DFT results

With r²SCAN+U+rVV10, we obtain for ordered MnSn0.5Si0.5O3 in No. 2 a volume of the conventional unit cell (20 atoms) of 241.4 Å³ and a volume per atom of 12.07 Å³. With PET-MAD-S 1.6 (machine-learned potential), we obtain for Zn3Hg3Se2S4 in Cm a volume of the conventional unit cell of 570.4 Å³, a number of atoms in the cell of 24 and a volume per atom of 23.77 Å³. Calculations on Ba5Ga2 in Ibam with DFT (r2SCAN) yield a volume of the conventional unit cell of 1175 Å³ and a number of atoms in the cell of 28. With r²SCAN+U, we obtain for Li2Ni3F8 in No. 12 a volume of the conventional unit cell of 289.4 Å³ and a number of atoms in the cell of 26.